Q: What does r2SCAN give for GaCo₄Sr₂Si₃ in P4mm?
A: The E_hull is 50 meV atom⁻¹, the cohesive energy Ec is 4.32 eV per atom, the D(EF) is 0.37 per eV per atom, the Sommerfeld parameter γ from the bare DOS at EF is 8.7 mJ/(mol K²) and the D_calc is 5.57 g/cm^3.

Q: What does r2SCAN give for Co₁₂GdB₆ in R3̄m?
A: The E_hull is 13 meV atom⁻¹, the cohesive energy Ec is 5.40 eV per atom, the D(EF) is 0.58 per eV per atom, the Sommerfeld parameter γ from the bare DOS at EF is 25.8 mJ/(mol K²) and the D_calc is 8.29 g/cm^3.

Task: estimate the r2SCAN result for HgRaF₅ in Immm.
Answer: E_hull 70 meV atom⁻¹, cohesive energy Ec 3.32 eV per atom, D(EF) 0.24 per eV per atom, Sommerfeld parameter γ from the bare DOS at EF 3.99 mJ/(mol K²), D_calc 5.62 g/cm^3 and SOC-corrected formation energy -2.427 eV per atom

Task: estimate the r2SCAN+rVV10 result for Pu₃CeRb₃S₈ in R3̄m.
Answer: cohesive energy Ec 4.81 eV per atom, D(EF) 0.88 per eV per atom, Sommerfeld parameter γ from the bare DOS at EF 31.2 mJ/(mol K²), D_calc 5.12 g/cm^3 and SOC-corrected formation energy -1.964 eV per atom

Q: What does r2SCAN, harmonic give for Pd₄LaBaGe₂Si₂ in P4/mmm?
A: The upper edge divided by lower edge of the lowest-frequency gap in the r2SCAN phonon spectrum (set to 1 without a gap) is 1.15, the phonon zero-point energy computed with the r2SCAN functional is 26.2 meV atom⁻¹ and the phonon entropy at 298 K calculated with r2SCAN is 394 J/(mol K).

Q: What does r2SCAN give for In₃PdSr₃Ge₂ in P6̄2m?
A: The E_hull is 33 meV atom⁻¹, the cohesive energy Ec is 3.38 eV per atom, the D(EF) is 0.39 per eV per atom, the Sommerfeld parameter γ from the bare DOS at EF is 8.19 mJ/(mol K²) and the D_calc is 6.20 g/cm^3.

Q: What does r2SCAN give for NiRh₂ in Immm?
A: The minimum optical phonon frequency ω_min at the Γ point (imaginary modes negative) is 159.0 cm-1, the mean linear thermal expansivity at 300 K is 8.997 ppm/K, the Grüneisen parameter at 300 K is 2.237, the Cp(300 K) is 74.76 J/(mol K) and the S_298.15 is 94.05 J/(mol K).

Task: estimate the ab initio molecular dynamics (r2SCAN, at a learned potential's melting point) result for InHfIr₂ in I4/mmm.
Answer: latent heat of fusion (AIMD) 128.8 kJ/mol, volume expansion on melting ΔV/Vs 10.5 %, mean atomic volume of the crystal at the computed melting point from first-principles molecular dynamics 17.75 Å³/atom, melt density from ab initio molecular dynamics at the calculated melting temperature 14.34 g/cm^3, mean atomic D_liq at the calculated Tm (ab initio MD) 0.5 10⁻⁵ cm²/s and N(EF) of the liquid at the calculated Tm (AIMD) 0.61 per eV and atom